Meep, on r2SCAN with the gap of HSE06 gives ZnMoN2 in R3m an extinction ratio of the wire grid at 193 nm of 28.9 dB and a TM transmittance of the wire-grid polarizer at 193 nm of 30 %.

HSE06 gives Sb on Ge's site in wurtzite-stannite Cu2HgGeS4 in Pmn21 a (+/0) charge transition level above the VBM of 0.97 eV and a donor ionization energy (+/0) of 0.21 eV.

r2SCAN+rVV10 with HSE06 band edges predicts that a strontium hydride bromide (001) (P4/nmm)/cadmium selenide (10-10) (P6_3mc) junction has an E_v(SrHBr) - E_v(CdSe) of -0.731 eV and an E_c(SrHBr) - E_c(CdSe) of 2.59 eV.

r2SCAN predicts that Au5Pd6Mg in Immm, no. 71 has an imaginary part of the interband dielectric function at 3 eV of 11 and an imaginary part of the interband dielectric function at 5 eV of 5.0.

r2SCAN+rVV10 gives the sodium tetraamidogallate(010) surface in P2_1/c, no. 14 (terminated by 2 H (out of N6H4) over N (out of NaGaNH2), 2 H, H, NaGaH2 (out of NaGaNH2), H, N6H2 (out of N6H4), H and NaGaNH2) an E_surf of 0.25 J m⁻².

r2SCAN+U predicts that CoP4O12 in P-1, no. 2 has an E_f of -2.02 eV per atom.

r2SCAN+rVV10 with HSE06 band edges predicts that P4/mmm MnPt(110) on R-3m RbHoSe2(0001) (remark: this method failed a lab check: a barrier's change between two metals on one substrate; 4f levels left out) has an n-type Schottky barrier of 2.52 eV and a p-type Schottky barrier of 0.0489 eV.

r2SCAN+rVV10 predicts that Fr2CuO2 in I4/mmm has a CIELAB lightness L* of 56, a CIE 1976 a* coordinate of 7, a CIELAB b* of 43 and a C* (CIELAB color) of 44.

r2SCAN gives α-Al3Dy an unscreened plasma frequency of 4.57 eV, an RMS Fermi velocity of 8.09 ×10⁵ m/s, an interconnect figure of merit ρλ of 20.4 ×10⁻¹⁶ Ω m², a lowest free-carrier plasma energy of 4.34 eV, a ħω_p (max) of 5.00 eV and a best-axis ρλ of 18.2 ×10⁻¹⁶ Ω m².

optB86b-vdW gives SnNiPd2 in P4/mmm, no. 123 an average volume per atom of 15.0 Å3/atom.

AM05 gives Co4CuFeSc2C2 in I4/mmm, no. 139 (P = 8 GPa) an electronic density of states near the Fermi level (within about 0.2 eV) of 0.562 states/eV per atom.

r2SCAN+rVV10 shifted to the HSE06 gap gives Cs2MgPo2 in Ibam a refractive index extrapolated to infinite wavelength of 2.19, an electronic dielectric constant of 4.80, an index of refraction at 589 nm of 2.38, an optical anisotropy Δn in the long-wavelength limit of 0.061, a birefringence (λ = 589 nm) of 0.084 and a threshold energy for direct absorption of 1 per micrometer of 2.62 eV.

r2SCAN+rVV10 gives the tin niobate (100) (C2/c)/zirconia (110) (Fm-3m) interface an ideal work of separation of 0.862 J m⁻², a minimum atom–atom distance between film and substrate of 2.08 Å and an interface dipole potential step ΔV of 0.682 eV.

r2SCAN gives RuCr3N in Pm-3m, no. 221 a compression modulus of 164 GPa.

r2SCAN+rVV10 predicts that the ML antimony telluride/vanadium ditelluride interface has a W_ad (unrelaxed) of 0.276 J m⁻², an interfacial separation d_int of 3.60 Å, a work function Φ of the contact of 4.83 eV and an E_vac(with sheet) − E_vac(without sheet) of -0.0801 eV.

HSE06 predicts that C26H26Cu2N8O8 in P-1, no. 2 has a magnitude of the largest Cu magnetic moment within atomic spheres of 0.73 μ_B.

r2SCAN+rVV10 predicts that ZnCuCa2 in R3m, no. 160 has an exfoliation energy normalised by in-plane area of 49.0 meV Å⁻², an exfoliation energy per atom of 188 meV/atom, a N(E_F) of the monolayer of 0.78 per eV per atom, a Φ_monolayer of 3.05 eV and a geometric thickness of one layer (without vdW radii) of 3.66 Å.

PBEsol+DMFT predicts that the In3Rh2(0001) surface in P-3m1, no. 164 (5.5 Å slab) has a theoretical VBM–CBM gap of 0.00 eV.

r2SCAN+rVV10 gives the SrZn2As2 (0001) (P-3m1)/zinc sulfide (0001)A (P6_3mc) [4H polytype] interface an ideal work of separation of 0.827 J m⁻², a minimum atom–atom distance between film and substrate of 2.31 Å and an interface dipole potential step ΔV of -0.565 eV.

r2SCAN gives ZnIr6Rh5 in Immm, no. 71 an orbital-resolved DOS at E_F for Rh 4d (eV⁻¹ per Rh atom) of 1.19, an orbital-resolved DOS at E_F for Ir 5d (eV⁻¹ per Ir atom) of 1.02 and an orbital-resolved DOS at E_F for Zn 3d (eV⁻¹ per Zn atom) of 0.033.

HSE06 predicts that Fe3O8 in R-3m, no. 166 has a max. atomic moment of 3.92 μ_B, a J_s of 0.59 T and an energy by which FM order is favored over the best competing order of -153 meV per magnetic atom.

r2SCAN gives Mn2LaSiN in Cmcm, no. 63 an E_f of -0.88 eV per atom.

r2SCAN with spin–orbit coupling predicts that FeHfAs in P4/nmm, no. 129 has a magneto-crystalline anisotropy energy density K_MCA of -6.93 MJ/m³ and an anisotropy energy E_ani of -2.0 meV per magnetic atom.

r2SCAN+rVV10 gives melt-quenched amorphous In2O3-SnO2-Ga2O3-Al2O3 (39.4 mol% In2O3, 11 mol% Ga2O3 and 7.1 mol% Al2O3, balance SnO2) (remark: a learned potential made the glass) an optical dielectric constant of 4.15 and a static relative permittivity of 16.2.

r2SCAN+rVV10 gives PbHg30Be8TcSe40 in P1 (remark: the magnetic order is undecided) a total magnetic moment per atom of 0.06 Bohr magnetons per atom.

HSE06 gives the chlorine–vacancy complex (ClS–VS) in cubic zinc sulfide (remark: the host may rearrange around Cl_S–v_S(0)) a pairing energy for neutral defects (isolated defects minus complex) of 1.01 eV.

HSE06 predicts that PuNp2K3Se6 in C2/m, no. 12 has a theoretical VBM–CBM gap of 1.68 eV.

r2SCAN gives zirconium nitride fluoride in P2_1/c, no. 14 an average electron effective mass of 1.00 m0.

r2SCAN+rVV10 with HSE06 band edges predicts that a Sr2PdO3 (001) (Immm)/gallium arsenide (110) (F-43m) junction, fit 3 has an E_v(Sr2PdO3) - E_v(GaAs) of 0.420 eV and an E_c(Sr2PdO3) - E_c(GaAs) of 1.14 eV.

r2SCAN gives Au2Pd5Mg in Pbam, no. 55 an imaginary part of the interband dielectric function at 0.5 eV of 77, an imaginary part of the interband dielectric function at 0.75 eV of 62, an imaginary part of the interband dielectric function at 1 eV of 39, an imaginary part of the interband dielectric function at 1.25 eV of 30, an imaginary part of the interband dielectric function at 1.5 eV of 23 and an imaginary part of the interband dielectric function at 2 eV of 17.

r2SCAN predicts that AlCuTeS in Cc, no. 9 has a minimum aluminum–sulfur bond distance d_min of 2.29 Å, a minimum copper–sulfur bond distance d_min of 2.31 Å and a minimum copper–tellurium bond distance d_min of 2.59 Å.

r2SCAN gives the AlSrLiSb2(11-20) surface in P3m1, no. 156 an E_surf of 0.49 J m⁻².